Computed values

Compound  Symmetry  Theory  Energy above hull (E$_{hull}$) [meV atom⁻¹]  E$_{coh}$ per atom [eV/atom]  DOS at E$_{F}$ [per eV per atom]  Bare electronic specific heat coefficient γ [mJ/(mol K²)]  Density ρ [g/cm³]  Formation energy per atom including spin-orbit coupling [eV/atom]
PdSb3Se6  P21/m  r2SCAN+rVV10  61  3.15  0.23  5.4  5.88  -0.240
hexagonal Hf$_{4}$SeS  P-6m2, no. 187  DFT (r2SCAN)  5  6.20  0.39  5.46  11.35  -1.045
orthorhombic La$_{4}$CoBiSb  Cmcm, no. 63  r2SCAN+rVV10  33  4.73  0.73  12.04  7.19  -0.826
MgNiAu2  P4/mmm  DFT (r2SCAN)  52  3.61  0.24  2.24  12.99  -0.325